SnZrS3 (Pnma, orthorhombic) was studied in r²SCAN+D4 (remark: the highest polar mode's), where its zone-center TO phonon frequency equals 335 1/cm.
B2 thallium monobromide was studied in revPBE (remark: negative for an imaginary frequency, so the structure is unstable in this method), where its zone-center TO phonon frequency equals -24.7 1/cm. Experiment gives it a zone-centre TO phonon of 43 cm⁻¹ (infrared reflectivity oscillator fit).